First-principles data

* GaTi5 in P-62m, no. 189: r²SCAN nearest neighbours (Ti–Ti) 2.75 Å, nearest neighbours (Ti–Ga) 2.80 Å
* GeSSe3Sn in P3m1, no. 156: r²SCAN+D3(BJ) lowest optical phonon at the zone centre (negative if imaginary) 24.09 cm⁻¹